DFT results

Ag₂CdSiSe₄ (I-42m), Fe(Cd) center, Δμ at the growth limit of lowest defect ΔHf by r2SCAN+rVV10 with HSE06 band edges => E_f(q = +1, EF = E_VBM) 0.02 eV, E_f(q = 0, EF = E_VBM) 0.20 eV, E_f(q = -1, EF = E_VBM) 2.06 eV
Cd3ZnO4 (Pmn21), Mn on Zn's site, in the growth that favours it most by r2SCAN with HSE06 band edges (remark: further charges may be stable; Its formation energy is below zero at every Fermi level, so either the crystal takes up this defect in bulk, or a competing phase that would limit it isn't listed) => E_f(q = +3, EF = E_VBM) -2.98 eV, E_f(q = +2, EF = E_VBM) -2.45 eV, E_f(q = +1, EF = E_VBM) -1.45 eV
Ga₂GeO₅ (Cmcm), Cl(O) center, 8f site at (0, 0.05, 0.62), most favorable growth conditions for the defect by r2SCAN with HSE06 band edges (remark: further charges may be stable) => E_f(q = +1, EF = E_VBM) -0.94 eV, E_f(q = -1, EF = E_VBM) 8.28 eV
chalcopyrite MgSnSb₂, Nb(Sn) center, Δμ at the growth limit of lowest defect ΔHf by r2SCAN+rVV10 with HSE06 band edges => E_f(q = +1, EF = E_VBM) 2.23 eV, E_f(q = 0, EF = E_VBM) 2.41 eV, E_f(q = -1, EF = E_VBM) 3.11 eV, E_f(q = -2, EF = E_VBM) 4.59 eV
Ge₂P₂S₆ (Pc), Se(S) center, 2a position (0.2, 0.07, 0.34), optimal growth conditions for forming this defect by r2SCAN+rVV10 with HSE06 band edges (remark: further charges may be stable) => E_f(q = +2, EF = E_VBM) -0.51 eV, E_f(q = 0, EF = E_VBM) 0.06 eV, E_f(q = -2, EF = E_VBM) 4.22 eV
CdInAsS (R3m), Cd(In) center, Δμ at the growth limit of lowest defect ΔHf by r2SCAN+rVV10 with HSE06 band edges => E_f(q = 0, EF = E_VBM) 1.00 eV, E_f(q = -1, EF = E_VBM) 1.04 eV
double perovskite calcium orthotellurate, C(O) center, lattice site 4e (0.26, 0.73, 0.43), growth environment where the defect forms most readily by r2SCAN with HSE06 band edges => E_f(q = +1, EF = E_VBM) 4.29 eV, E_f(q = -1, EF = E_VBM) 10.46 eV, E_f(q = -2, EF = E_VBM) 14.91 eV
Hf₂ON₂ (I4/mmm), Al(Hf) center, Δμ at the growth limit of lowest defect ΔHf by r2SCAN with HSE06 band edges (remark: further charges may be stable) => E_f(q = 0, EF = E_VBM) 3.73 eV, E_f(q = -1, EF = E_VBM) 4.10 eV
zinc-blende ZnSe (F-43m), interstitial H, in the growth that favours it most by r2SCAN with HSE06 band edges => E_f(q = +1, EF = E_VBM) 0.84 eV, E_f(q = -1, EF = E_VBM) 4.11 eV
Ag₂SnTeSe₂ (Cmc2₁), Hᵢ center, Δμ at the growth limit of lowest defect ΔHf by r2SCAN+rVV10 with HSE06 band edges => E_f(q = +1, EF = E_VBM) 0.81 eV, E_f(q = -1, EF = E_VBM) 2.04 eV
Ba3SrTi4O12 (I4mm), O vacancy, site 8c at 0.25 0.25 0.48, in the growth that favours it most by r2SCAN with HSE06 band edges (remark: further charges may be stable; By its imaginary polar vibration the perfect crystal would distort at 0 K, and these numbers are for the undistorted form) => E_f(q = +2, EF = E_VBM) -6.12 eV, E_f(q = +1, EF = E_VBM) -2.86 eV
Lu₃ScO₆ (R-3), Zr(Sc) center, 3b (0 0 0.5), allowed μi giving the lowest defect E_form by r2SCAN with HSE06 band edges (remark: further charges may be stable) => E_f(q = +1, EF = E_VBM) -4.26 eV, E_f(q = 0, EF = E_VBM) 0.87 eV, E_f(q = -1, EF = E_VBM) 6.21 eV, E_f(q = -2, EF = E_VBM) 12.13 eV, E_f(q = -3, EF = E_VBM) 18.03 eV
Cd2SnSiP4 (I-4), C on P's site, in the growth that favours it most by r2SCAN with HSE06 band edges (remark: further charges may be stable) => E_f(q = +3, EF = E_VBM) 3.25 eV, E_f(q = +2, EF = E_VBM) 3.33 eV, E_f(q = +1, EF = E_VBM) 3.61 eV, E_f(q = 0, EF = E_VBM) 3.12 eV, E_f(q = -1, EF = E_VBM) 3.27 eV
Ba₂LaTaO₆ (C2/m), La(Ta) center, Δμ at the growth limit of lowest defect ΔHf by r2SCAN with HSE06 band edges (remark: further charges may be stable) => E_f(q = -1, EF = E_VBM) 4.31 eV, E_f(q = -2, EF = E_VBM) 5.66 eV
LiAlSi2O6 (C2/c), B on Si's site, in the growth that favours it most by r2SCAN with HSE06 band edges (remark: further charges may be stable) => E_f(q = +3, EF = E_VBM) 1.18 eV, E_f(q = +2, EF = E_VBM) 0.90 eV, E_f(q = +1, EF = E_VBM) 1.53 eV, E_f(q = 0, EF = E_VBM) 2.11 eV, E_f(q = -1, EF = E_VBM) 3.88 eV
half-Heusler TaRuSb, As(Sb) center, Δμ at the growth limit of lowest defect ΔHf by r2SCAN with HSE06 band edges => E_f(q = 0, EF = E_VBM) 0.23 eV